We ran DFT-r2SCAN on Ni₂RhSb₆ (space group P-31m, trigonal) and found that its free-carrier plasma energy without interband screening is 3.34 eV, its minimum unscreened plasma energy over polarizations is 2.76 eV, its energy of the lowest-lying plasmon is 16.49 eV, its opaque-surface solar absorptance α_sol is 39 %, its visible light transmittance of a 10 nm film is 9 % and its hyperbolic spectral bandwidth Δ(ħω) is 0.00 eV.
We ran DFT-r2SCAN on CaAu₁₂ (space group I4/mmm, tetragonal) and found that its free-carrier plasma energy without interband screening is 5.55 eV, its minimum unscreened plasma energy over polarizations is 5.10 eV, its plasmonic figure of merit −ε′/ε″ at 633 nm is 1.3, its opaque-surface solar absorptance α_sol is 29 %, its visible light transmittance of a 10 nm film is 43 % and its hyperbolic spectral bandwidth Δ(ħω) is 0.00 eV.
We ran DFT-r2SCAN on Sc₆Ge₂SiSe₃ (space group C2/m, monoclinic) and found that its free-carrier plasma energy without interband screening is 2.52 eV, its minimum unscreened plasma energy over polarizations is 2.29 eV, its energy of the lowest-lying plasmon is 17.46 eV, its opaque-surface solar absorptance α_sol is 56 %, its visible light transmittance of a 10 nm film is 36 % and its hyperbolic spectral bandwidth Δ(ħω) is 0.00 eV.
When EuCoOSe (space group P63mc) is calculated with DFT-r2SCAN, the free-carrier plasma energy without interband screening is 0.52 eV, the energy of the lowest-lying plasmon is 13.56 eV, the opaque-surface solar absorptance α_sol is 78 %, the visible light transmittance of a 10 nm film is 80 %, the hyperbolic spectral bandwidth Δ(ħω) is 0.00 eV and the mean imaginary part of the interband dielectric function from 800 to 2500 nm is 8.3.
We ran DFT-r2SCAN on Sc₂Ru₄Ga₃ (space group C2/m, monoclinic) and found that its free-carrier plasma energy without interband screening is 2.71 eV, its minimum unscreened plasma energy over polarizations is 2.23 eV, its energy of the lowest-lying plasmon is 15.94 eV, its opaque-surface solar absorptance α_sol is 46 %, its visible light transmittance of a 10 nm film is 23 % and its hyperbolic spectral bandwidth Δ(ħω) is 0.00 eV.
When L10 VRh is calculated with DFT-r2SCAN, the free-carrier plasma energy without interband screening is 7.10 eV, the minimum unscreened plasma energy over polarizations is 7.03 eV, the energy of the lowest-lying plasmon is 11.69 eV, the opaque-surface solar absorptance α_sol is 34 %, the visible light transmittance of a 10 nm film is 9 % and the hyperbolic spectral bandwidth Δ(ħω) is 0.00 eV.
When YPdGe₃ (space group P2/m, monoclinic) is calculated with DFT-r2SCAN, the free-carrier plasma energy without interband screening is 3.96 eV, the minimum unscreened plasma energy over polarizations is 2.32 eV, the energy of the lowest-lying plasmon is 15.41 eV, the opaque-surface solar absorptance α_sol is 43 %, the visible light transmittance of a 10 nm film is 23 % and the hyperbolic spectral bandwidth Δ(ħω) is 0.00 eV.
When La₂Rh₄BiAs₃ (space group P-4m2, tetragonal) is calculated with DFT-r2SCAN, the free-carrier plasma energy without interband screening is 2.98 eV, the minimum unscreened plasma energy over polarizations is 2.53 eV, the energy of the lowest-lying plasmon is 14.76 eV, the opaque-surface solar absorptance α_sol is 47 %, the visible light transmittance of a 10 nm film is 31 % and the hyperbolic spectral bandwidth Δ(ħω) is 0.00 eV.